Calculated properties

Formula  Space group  Functional  Remark  Formation energy [eV per atom]  measured
YCu2Zn2  #129  r²SCAN  -  -0.26  -
Cu2Ta3NbO11  #9  r²SCAN  -  -2.56  -
Pb3CdS4  I4/mmm  r²SCAN  -  -0.65  -
tetragonal Mn2Sb  -  BLYP  -  0.15  formation enthalpy -7.8 kcal/mol (298 K)
AgGa3Sn  #11  r²SCAN  -  0.09  -
Ba2Ag2Br  #166  r2SCAN+rVV10  -  -0.93  -
Cd3Mn2SeTe4  #119  PET-OMat-S+D3(BJ) (machine-learned potential)  not the ground state  -0.29  -
KTl2AsBr6  #148  r2SCAN+rVV10  -  -0.93  -